Calculated properties

At the r2SCAN meta-GGA level, FeSi2TiY2 in P-4m2 shows a plasma frequency of 2.04 eV, a rms Fermi velocity of 2.27 ×10⁵ m/s, a lowest plasma frequency of 0.95 eV and a highest plasma frequency of 2.41 eV.
According to r2SCAN meta-GGA, CoCu8 in P-3m1 has a volume of 11.4 Å³ per atom.
At the DFT (PBEsol) level, AgBi2Pt in P-3m1 shows a density of states within about 0.4 eV of the Fermi level of 0.380 states/eV per atom.
According to r2SCAN meta-GGA, LaNiY2 in Pnma has a resistivity times mean free path along worst axis of 58.1 ×10⁻¹⁶ Ω m² and a spin polarisation of current of -3 %.